Compound  Symmetry  Theory  Result
Fe3Ni3Si2  Pmmm  r²SCAN  avg. Bader vol. (Fe) 10.3 Å³; avg. Bader vol. (Ni) 11.0 Å³; avg. Bader vol. (Si) 12.1 Å³
Rb2CuPu3O12  No. 2  r²SCAN+U  avg. Bader vol. (Rb) 30.3 Å³; avg. Bader vol. (Cu) 9.1 Å³; avg. Bader vol. (Pu) 13.7 Å³; avg. Bader vol. (O) 16.1 Å³
YAuGa  No. 194  r²SCAN  avg. Bader vol. (Y) 15.4 Å³; avg. Bader vol. (Au) 28.1 Å³; avg. Bader vol. (Ga) 18.9 Å³
V3FeCo4  No. 38  r²SCAN  avg. Bader vol. (V) 9.6 Å³; avg. Bader vol. (Fe) 13.0 Å³; avg. Bader vol. (Co) 12.8 Å³
NbFe4Zn  No. 216  r²SCAN  avg. Bader vol. (Nb) 14.6 Å³; avg. Bader vol. (Fe) 12.4 Å³; avg. Bader vol. (Zn) 13.1 Å³
KPHSe3  No. 12  r²SCAN+rVV10  avg. Bader vol. (K) 22.5 Å³; avg. Bader vol. (P) 14.9 Å³; avg. Bader vol. (H) 5.0 Å³; avg. Bader vol. (Se) 35.7 Å³
AcI2Br  No. 63  r²SCAN+rVV10  avg. Bader vol. (Ac) 25.6 Å³; avg. Bader vol. (I) 46.1 Å³; avg. Bader vol. (Br) 39.4 Å³
K3Ca2PaTe6  No. 12  r²SCAN+rVV10  avg. Bader vol. (K) 22.4 Å³; avg. Bader vol. (Ca) 14.9 Å³; avg. Bader vol. (Pa) 22.2 Å³; avg. Bader vol. (Te) 51.8 Å³
AgAu6Al2  C2/m  r²SCAN  avg. Bader vol. (Ag) 17.6 Å³; avg. Bader vol. (Au) 23.3 Å³; avg. Bader vol. (Al) 6.3 Å³
Au4SnGe2  C2/m  r²SCAN  avg. Bader vol. (Au) 22.5 Å³; avg. Bader vol. (Sn) 20.7 Å³; avg. Bader vol. (Ge) 17.2 Å³
LaAsSe  No. 11  r²SCAN+rVV10  avg. Bader vol. (La) 20.9 Å³; avg. Bader vol. (As) 25.6 Å³; avg. Bader vol. (Se) 29.9 Å³
Hg3Po2Br2  No. 199  r²SCAN+rVV10  avg. Bader vol. (Hg) 26.8 Å³; avg. Bader vol. (Po) 38.0 Å³; avg. Bader vol. (Br) 34.7 Å³
GdFe4Al8  No. 139  r²SCAN  avg. Bader vol. (Gd) 16.9 Å³; avg. Bader vol. (Fe) 19.9 Å³; avg. Bader vol. (Al) 11.8 Å³
Li2NiAlO4  P2/m  r²SCAN+U  avg. Bader vol. (Li) 2.9 Å³; avg. Bader vol. (Ni) 7.4 Å³; avg. Bader vol. (Al) 3.1 Å³; avg. Bader vol. (O) 12.3 Å³
TiMoB3  Cmcm  r²SCAN  avg. Bader vol. (Ti) 8.2 Å³; avg. Bader vol. (Mo) 12.8 Å³; avg. Bader vol. (B) 8.4 Å³
Ba5Te4S  No. 71  r²SCAN+rVV10  avg. Bader vol. (Ba) 29.5 Å³; avg. Bader vol. (Te) 55.0 Å³; avg. Bader vol. (S) 42.6 Å³
NbVAl2  No. 123  r²SCAN  avg. Bader vol. (Nb) 19.1 Å³; avg. Bader vol. (V) 13.0 Å³; avg. Bader vol. (Al) 15.1 Å³
Cs2KNiBr6  No. 164  r²SCAN+U+rVV10  avg. Bader vol. (Cs) 37.3 Å³; avg. Bader vol. (K) 21.5 Å³; avg. Bader vol. (Ni) 11.0 Å³; avg. Bader vol. (Br) 37.0 Å³
ScZr2Te4  C2/m  r²SCAN+rVV10  avg. Bader vol. (Sc) 11.9 Å³; avg. Bader vol. (Zr) 16.3 Å³; avg. Bader vol. (Te) 37.0 Å³
RbFeS2  No. 71  r²SCAN+rVV10  avg. Bader vol. (Rb) 27.9 Å³; avg. Bader vol. (Fe) 11.4 Å³; avg. Bader vol. (S) 32.2 Å³
ZrPtAu  No. 63  r²SCAN  avg. Bader vol. (Zr) 12.5 Å³; avg. Bader vol. (Pt) 21.6 Å³; avg. Bader vol. (Au) 20.1 Å³
NiRh3Se8  No. 12  r²SCAN+rVV10  avg. Bader vol. (Ni) 10.6 Å³; avg. Bader vol. (Rh) 15.3 Å³; avg. Bader vol. (Se) 21.5 Å³
BiPtSbO6  No. 163  r²SCAN  avg. Bader vol. (Bi) 17.9 Å³; avg. Bader vol. (Pt) 12.6 Å³; avg. Bader vol. (Sb) 9.2 Å³; avg. Bader vol. (O) 13.4 Å³
LaFe9Ge4  No. 140  r²SCAN  avg. Bader vol. (La) 21.6 Å³; avg. Bader vol. (Fe) 12.5 Å³; avg. Bader vol. (Ge) 17.4 Å³
YScMg2Au4  R-3m  r²SCAN  avg. Bader vol. (Y) 14.7 Å³; avg. Bader vol. (Sc) 10.6 Å³; avg. Bader vol. (Mg) 6.2 Å³; avg. Bader vol. (Au) 29.5 Å³
Cs2CaCl3F  No. 71  r²SCAN+rVV10  avg. Bader vol. (Cs) 37.5 Å³; avg. Bader vol. (Ca) 12.6 Å³; avg. Bader vol. (Cl) 34.8 Å³; avg. Bader vol. (F) 18.9 Å³
MgIn12Ga6  No. 148  r²SCAN  avg. Bader vol. (Mg) 9.8 Å³; avg. Bader vol. (In) 27.6 Å³; avg. Bader vol. (Ga) 21.9 Å³
Lu4Zn5Ge6  No. 36  r²SCAN  avg. Bader vol. (Lu) 15.4 Å³; avg. Bader vol. (Zn) 15.4 Å³; avg. Bader vol. (Ge) 24.4 Å³
HfTaNiSi2  No. 12  r²SCAN  avg. Bader vol. (Hf) 12.9 Å³; avg. Bader vol. (Ta) 15.6 Å³; avg. Bader vol. (Ni) 13.5 Å³; avg. Bader vol. (Si) 15.6 Å³
Ag2AtF·H2O  No. 4  r²SCAN+rVV10  avg. Bader vol. (Ag) 20.2 Å³; avg. Bader vol. (O) 15.9 Å³; avg. Bader vol. (H) 1.4 Å³; avg. Bader vol. (At) 38.8 Å³; avg. Bader vol. (F) 14.7 Å³
CeCo2P2  No. 139  r²SCAN  avg. Bader vol. (Ce) 17.8 Å³; avg. Bader vol. (Co) 11.1 Å³; avg. Bader vol. (P) 15.8 Å³
Sc5Se4S  No. 87  r²SCAN  avg. Bader vol. (Sc) 11.4 Å³; avg. Bader vol. (Se) 29.1 Å³; avg. Bader vol. (S) 25.5 Å³